Formula	Space group	Functional	Imaginary part of the interband dielectric function at 0.5 eV	Imaginary part of the interband dielectric function at 0.75 eV	Imaginary part of the interband dielectric function at 1 eV	Imaginary part of the interband dielectric function at 1.25 eV	Imaginary part of the interband dielectric function at 1.5 eV	Imaginary part of the interband dielectric function at 2 eV
HfAu2Zn8	Immm	r2SCAN	60	50	53	45	38	28